Computed values

We ran r2SCAN+rVV10 on melt-quenched amorphous Ti₀.₆Zr₀.₂₈Mg₀.₁₂O₁.₈₈ (remark: a learned potential made the glass) and found that its phonon entropy at 300 K is 2.07 k_B per atom and its ZPE is 73.2 meV/atom.
We ran PBEsol+DMFT on CoPd₄In₃ in P2/m (-0.8% biaxial strain parallel to (001)) and found that its Sommerfeld coefficient γ is 69.808 mJ/(mol K²).
When CsSc(SeO₃)₂ in Pnma is calculated with DFT (r2SCAN), the 50 K vibrational entropy is 40 J/(mol K), the 100 K vibrational entropy is 96 J/(mol K), the 200 K vibrational entropy is 189 J/(mol K), the 298 K vibrational entropy is 261 J/(mol K), the 600 K vibrational entropy is 411 J/(mol K) and the 1000 K vibrational entropy is 532 J/(mol K).
When AuSn₂ with 1/8 of the Au sublattice occupied by Ag and 3/16 of the Sn sublattice by Al is calculated with DFT (r2SCAN) (remark: it fails the test of stability), the volumetric change from elements to compound is 3.69 %, the enthalpy of formation from the elements is -0.1338 eV/atom and the energy above the convex hull of competing phases is 0.0755 eV/atom.